Computed values

According to DFT (r2SCAN), Ba2 Cr1 Nb4 O9 (#47) has a formation energy per atom of -2.8 eV/atom.
According to DFT (r2SCAN), As2 Co1 Ni1 Zr4 (#6) has a formation energy per atom of -0.9 eV/atom.
According to DFT (r2SCAN), ordered W₀.₄Mo₀.₆C (#187) has a formation energy per atom of -0.2 eV/atom.
At the DFT (r2SCAN) level, Ag3 Ca2 Ga1 (#8) shows a formation energy per atom of -0.3 eV/atom.
According to r2SCAN+D3(BJ), Mo2 S8 Zr1 (#12) has a formation energy per atom of -0.7 eV/atom.
At the DFT (r2SCAN) level, Ge1 Ni3 Pt1 Si1 (#187) shows a formation energy per atom of -0.3 eV/atom.
According to DFT (r2SCAN), Ba1 Ni5 Sb3 (#63) has a formation energy per atom of -0.4 eV/atom.
At the hybrid DFT (HSE06) level, Na2 Se4 Sn1 Zn1 (#121) shows a formation energy per atom of -0.8 eV/atom.
According to DFT (r2SCAN), BaPbUCoO6 (F-43m) has a formation energy per atom of -2.4 eV/atom.
At the DFT (LDA) level, NaCl-type neptunium nitride shows a formation energy per atom of -1.1 eV/atom. When it is measured, the formation enthalpy is -305 kJ/mol (298.15 K, assessed value, from vaporisation data near 2000 K, vapour pressure measurements).
According to DFT (r2SCAN), Be4 Mo1 Sc1 (#194) has a formation energy per atom of -0.1 eV/atom.
At the DFT (r2SCAN) level, strontium hexagallate magnetoplumbite shows a formation energy per atom of -2.2 eV/atom.
According to r2SCAN+rVV10, In4 Pd1 Sr1 (#63) has a formation energy per atom of -0.6 eV/atom.
At the DFT (r2SCAN) level, Cu1 La2 Se5 Ti1 (#36) shows a formation energy per atom of -1.7 eV/atom.
According to AM05, WRu3N4 (P3m1) (remark: doubtful: it includes the strain energy of another functional's geometry) has a formation energy per atom of 0.3 eV/atom.
According to DFT (r2SCAN), Zr3Fe3BeSi2 (P-62m) has a formation energy per atom of -0.5 eV/atom.
At the DFT (r2SCAN) level, Mg2 O4 Ta1 (#1) shows a formation energy per atom of -2.9 eV/atom.
At the r2SCAN+U level, Ca1 F6 K2 V1 (#225) shows a formation energy per atom of -3.4 eV/atom.
According to r2SCAN+rVV10, C₁₉H₁₇ClO (#4) has a formation energy per atom of 0.0 eV/atom.
According to r2SCAN+rVV10, CePuH2I4 (P-6m2) has a formation energy per atom of -1.3 eV/atom.
According to DFT (PBEsol), Al1 Ni1 Y1 (#62) has a formation energy per atom of -0.6 eV/atom.
At the r2SCAN+U+rVV10 level, copper(II) nitrate (Cu(NO₃)₂) (#14) shows a formation energy per atom of -0.4 eV/atom. Experiment gives Cu(NO3)2 (phase not stated) a formation enthalpy of -73.1 kcal/mol (291 K).
At the hybrid DFT (HSE06) level, Bi2 Ge1 La1 (#123) shows a formation energy per atom of -0.5 eV/atom.
According to r2SCAN+rVV10, Ba1 P1 Rh1 Sr1 (#38) has a formation energy per atom of -0.9 eV/atom.
At the r2SCAN+D3(BJ) level, ordered Ta₀.₅Nb₀.₅S₂ (#8) shows a formation energy per atom of -1.3 eV/atom.
According to r2SCAN+SOC, C2 Zr3 (#167) has a formation energy per atom of -0.8 eV/atom.
According to DFT (r2SCAN), Ge2 La1 Pd1 Rh1 (#119) has a formation energy per atom of -0.9 eV/atom.
At the PET-OMat-S (machine-learned potential) level, Ni3 Pd1 Pt4 Si4 (#121) shows a formation energy per atom of -0.6 eV/atom.
According to SCAN, Ba2 Br6 K1 Tl1 (#146) (remark: doubtful: it includes the strain energy of another functional's geometry) has a formation energy per atom of -2.1 eV/atom.
According to hybrid DFT (HSE06), Ag3 Se4 Ta1 (#215) has a formation energy per atom of -0.6 eV/atom.
According to DFT (r2SCAN), C3 Cr4 Ni3 Zr2 (#15) has a formation energy per atom of -0.3 eV/atom.
According to DFT (PBEsol), La1 Pt1 Zn1 (#187) has a formation energy per atom of -0.8 eV/atom.